When monoclinic FeCoPtNi [#6] is calculated with GGA-PBEsol, the conventional cell volume is 143.0 Å³, the number of formula units Z is 3 and the volume per atom is 11.92 Å³.
When trigonal NaPdO6I [#149] is calculated with r²SCAN, the conventional cell volume (Z = 1) is 116.0 Å³.